compound	space group	functional	heat capacity C_v at 50 K [J/(mol K)]	heat capacity C_v at 100 K [J/(mol K)]	heat capacity C_v at 200 K [J/(mol K)]	heat capacity C_v at 298 K [J/(mol K)]	heat capacity C_v at 600 K [J/(mol K)]	heat capacity C_v at 1000 K [J/(mol K)]
MnPO₄·H₂O	C2/c	r²SCAN+U	14.4	45.9	95.4	126.9	174.6	197.1
CaB₁₂H₁₂	C2/c	r2SCAN	32	57	125	220	410	510
Ti₅CuSb₂	I4/mcm	r2SCAN	46.4	118.4	172.0	186.4	196.0	198.4
Ba4NiSbO8	Cmmm	r²SCAN+U	64	151	252	295	333	343
NdSBr	P2₁/c	r²SCAN+rVV10	28.8	51.3	66.6	70.8	73.8	74.4
ZnMo₂O₄	Fd-3m	r²SCAN+U	18.2	51.8	105.0	134.4	162.4	170.1
Cs2Te	Pnma	r²SCAN+rVV10	59.7	70.5	73.8	74.4	74.7	74.7
AsS₂	C2	r²SCAN+rVV10	20.7	40.2	60.0	67.2	72.6	74.1
Zn2P2S7	C2	r2SCAN	59	126	201	233	263	270
Li₂HfF₆	P-31m	r2SCAN	27.9	81.9	153.9	185.4	213.3	220.5
Ba₂LaAsO₆	Fm-3m	r2SCAN	51	105	170	203	235	244
BaNi₂V₂O₈	R-3	r²SCAN+U	40	108	198	243	296	313